Calculations on AlNaSe$_2$ in I4/mcm, #140 with DFT-r2SCAN yield a cell volume V of 369.8 Å³, a number of formula units Z of 4 and a volume per atom of 23.11 Å³.
With DFT-PBE, we obtain for alpha-disodium molybdate a unit-cell volume (Z = 8) of 784.0 Å³.
Calculations on BiNaTe$_2$ in Fdd2, #43 with DFT-r2SCAN yield a unit cell volume (Z = 8) of 1074 Å³ and a volume per atom of 33.57 Å³.
With DFT-PBEsol, we obtain for L10 CoPt in P4/mmm a conventional cell volume of 25.85 Å³ and a number of atoms in the cell of 2.
With GFN1-xTB (tight binding), we obtain for Ga$_6$As$_3$P$_2$Sb in Cm, #8 a conventional cell volume of 610.5 Å³, a number of formula units Z of 2 and a volume per atom of 25.44 Å³.
Calculations on manganese(IV) oxide in I4/m, #87 with DFT-HSE06 yield a unit-cell volume of 265.9 Å³ and a number of atoms in the cell of 24.
With DFT (LDA), we obtain for HgMgTeSe in Cm, #8 a unit cell volume of 476.7 Å³ and a number of formula units Z of 4.
Calculations on Cu$_2$Cd$_2$Ca$_3$As$_4$ in P$\bar{3}$m1, #164 with GAM yield a unit cell volume (11 atoms) of 256.0 Å³ and a volume per atom of 23.27 Å³.
With r2SCAN+U, we obtain for perovskite VDyO$_3$ a cell volume V of 224.8 Å³ and a number of formula units Z of 4.
With WC, we obtain for AgNa$_2$F$_3$ in P$\bar{3}$m1, #164 a unit cell volume (Z = 1) of 79.06 Å³.
With optB86b-vdW, we obtain for HfPtAg2 in I4/mmm a unit cell volume of 137.5 Å³, a number of atoms in the cell of 8 and a volume per atom of 17.19 Å³.
With rigid-ion Morse (force field), we obtain for SnBaGe$_3$O$_9$ in P$\bar{6}$c2, #188 a conventional cell volume of 449.3 Å³ and a number of formula units Z of 2.
With PET-OMat-S (machine-learned potential), we obtain for CuAl2-type NiTa$_2$ a volume of the unit cell of 187.5 Å³ and a number of atoms in the cell of 12.
Calculations on AlZnRh$_2$ in P4/mmm, #123 with DFT-r2SCAN yield a unit-cell volume (Z = 1) of 52.88 Å³.
Calculations on zinc-blende indium monoantimonide in F$\bar{4}$3m, #216 with DFT-PBE yield a cell volume V of 292.2 Å³ and a number of atoms in the cell of 8.
Calculations on Mn3Ta2O8 in I41/a with MS2 yield a conventional cell volume (Z = 8) of 1230 Å³.
With DFT-r2SCAN, we obtain for IrFe$_5$ in Cmmm, #65 a volume of the unit cell (12 atoms) of 148.7 Å³ and a volume per atom of 12.39 Å³.
With DFT-r2SCAN, we obtain for Ag$_2$MgLa in Fm$\bar{3}$m, #225 a volume of the unit cell of 378.4 Å³ and a number of atoms in the cell of 16.
Calculations on CsCl-type MgLi with PBE+D3(BJ) yield a cell volume V (2 atoms) of 37.45 Å³.
With rev-vdW-DF2, we obtain for InAlN$_2$ in Pmma, #51 a cell volume (8 atoms) of 135.7 Å³.
With AM05, we obtain for SnKAs in P6$_3$mc, #186 a unit cell volume (6 atoms) of 190.9 Å³ and a volume per atom of 31.82 Å³.
With DFT-HSE06, we obtain for ScSbS in P4/nmm, #129 a volume of the unit cell (Z = 2) of 134.2 Å³.
With PET-OMat-S (machine-learned potential), we obtain for Ni$_2$Rb$_3$CsO$_4$ in Amm2, #38 a unit cell volume (20 atoms) of 490.0 Å³.
With EAM (force field), we obtain for Zr2Au in I4/mcm a unit-cell volume (12 atoms) of 270.9 Å³.